First-principles data

## MgTi2Ir2CuAl2 [P-4m2, tetragonal]
DFT-r2SCAN results
modulus of rigidity (G): 72.5 GPa
modulus of elasticity in tension: 191 GPa
Poisson's coefficient ν: 0.32
density: 8.92 g/cm³
B: 175 GPa
universal anisotropy: 1.9

## BaCa2Te3 [P-3m1]
r²SCAN and r²SCAN+rVV10 results
ωLO,max: 211 cm^-1